optPBE-vdW gives Ta3Cr2Mo4 (No. 164) (uniaxial [1-100] strain of +0.75%) a density of electronic states g(E) within roughly 0.2 eV on either side of the Fermi level of 0.612 states/eV per atom.

PBE0 gives Cs3Bi2I6Cl3 (No. 164) a calculated band gap of 3.51 eV. Measurements on it find an optical gap of 2.07 eV.